First-principles data

Within r2SCAN+rVV10 shifted to the HSE06 gap, TlHg2InBr4 in P1 is found to have a refractive index at 589 nm (at 9° from c) of 2.38, a refractive index at 589 nm (at 10° from b) of 2.54 and a refractive index at 589 nm (nearly perpendicular to the bc plane) of 2.85.
Within r2SCAN+rVV10, Pt$_3$Sn(111) on top of tetragonal zirconia-structured HfO$_2$(001) (remark: this method failed a lab check: a work of adhesion's change between two substrates) is found to have a work of separation of 0.83 J/m², a work of adhesion (at most twice the metal's surface energy) of 0.83 J/m² and a contact angle of 121 degrees.
Within DFT-PBEsol, tetragonal K$_2$LiNbO$_4$ in I$\bar{4}$ is found to have a lowest optical phonon at the zone centre (negative if imaginary) of 79.87 cm⁻¹, a mean electronic relative permittivity of 2.935, a long-wavelength refractive index (mean over directions) of 1.713 and a birefringence (extraordinary less ordinary index) of -0.016.
Within DFT-r2SCAN, triclinic Rb$_2$Zn(H$_2$P$_2$O$_7$)$_2$·2H$_2$O in P$\bar{1}$ is found to have an energy above hull of 0.0 meV/atom, a cohesive energy of 4.48 eV/atom and a density of 2.81 g/cm³.
$\mathrm{Sb_{Te}}$ in orthorhombic Cs$_2$Te$_3$ in Cmc2$_1$ (Wyckoff 4a (0, 0.28, 0.65), at the chemical potential limit that most favors the defect) was studied in r2SCAN+rVV10 with HSE06 band edges, where its formation energy with Fermi level at valence band top (charge +1) equals 0.21 eV, its formation energy with Fermi level at valence band top (charge 0) equals 0.47 eV and its formation energy with Fermi level at valence band top (charge -1) equals 1.55 eV.
Within DFT-HSE06, monoclinic AgNbCl$_6$ in C2/m is found to have a computed least direct gap of 2.22 eV and a computed band gap with spin-orbit coupling of 2.20 eV.
Within HSE06 + SOC, orthorhombic MgB$_4$ in Pnma is found to have a undoped Seebeck coefficient (a, 600 K) of 572 μV/K, a undoped Seebeck coefficient (a, 900 K) of 399 μV/K, a undoped Seebeck coefficient (b, 600 K) of -403 μV/K, a undoped Seebeck coefficient (b, 900 K) of -290 μV/K, a undoped Seebeck coefficient (c, 600 K) of -52 μV/K and a undoped Seebeck coefficient (c, 900 K) of -32 μV/K.
cubic AuAl in P2$_1$3 was studied in HSE12s+SOC, where its lowest optical phonon at the zone centre (negative if imaginary) equals 40.53 cm⁻¹.
Within r2SCAN+rVV10, Se$_{0.48}$Te$_{0.32}$Ge$_{0.2}$ glass (remark: a learned potential made the glass) is found to have a harmonic heat capacity (500 K) of 0.263 J/(g K) and a harmonic heat capacity (600 K) of 0.264 J/(g K).
Within mBEEF, rock-salt CdS is found to have a computed smallest direct gap of 2.399 eV. As measured, CdS (P63mc) has a band gap of 2.53 eV (298 K).
tetragonal Cs$_2$TcBr$_5$Cl in I4mm was studied in r2SCAN + SOC, where its orbital moments (spins along c, Cl) equals 0.000 μB.
HgZnSeS in R3m (temperature: 300, mass of: Se, mass: 32.1) was studied in Boltzmann equation in r2SCAN+rVV10, with Se's mass set to 32.1, where its mean lattice thermal conductivity at 300 K by the Boltzmann equation in r2SCAN, with one element's mass changed equals 1.74 W/(m K), its lattice thermal conductivity in its best direction at 300 K by the Boltzmann equation in r2SCAN, with one element's mass changed equals 2.12 W/(m K), its lattice thermal conductivity in its worst direction at 300 K by the Boltzmann equation in r2SCAN, with one element's mass changed equals 0.99 W/(m K), its ratio of the best direction's lattice thermal conductivity to the worst's at 300 K by the Boltzmann equation in r2SCAN, with one element's mass changed equals 2.14, its mean lattice thermal conductivity with one isotope of each element at 300 K by the Boltzmann equation in r2SCAN, with one element's mass changed equals 1.79 W/(m K) and its mean width of the phonons, as a share of their frequency, at 300 K by the Boltzmann equation in r2SCAN, with one element's mass changed equals 4.70 %.
CdCuOS in P4/nmm (-0.75% biaxial strain in the (100) plane) was studied in DFT-r2SCAN, where its lowest optical phonon at the zone centre (negative if imaginary) equals 24.29 cm⁻¹.
Within DFT-HSE06, cubic Ag$_3$NbS$_4$ in P$\bar{4}$3m is found to have a computed band gap of 2.56 eV.
monoclinic C$_{20}$H$_{12}$CuN$_2$O$_4$ in P2$_1$/c was studied in r2SCAN+rVV10, where its layer spacing in the crystal equals 5.47 Å and its shortest contact between layers equals 2.10 Å.
Within r2SCAN+rVV10, orthorhombic CaLa$_4$Bi$_5$ in Immm is found to have a computed band gap with spin-orbit coupling of 0.00 eV.